Calculated properties

crystal & symmetry & system & functional & electronic heat capacity coefficient γ [mJ/(mol K²)] \\
\hline
Co$_2$Mg & Fd$\bar{3}$m & - & PBEsol+DMFT & 60.84 \\
AgTi$_2$ & I4/mmm & ε_[100] = -2%, uniaxial & PBEsol+DMFT & 6.120 \\
Pd$_5$V & Cmmm & - & PBEsol+DMFT & 32.064 \\
Ga$_5$HfTi$_2$ & I4mm & - & PBEsol+DMFT & 11.272 \\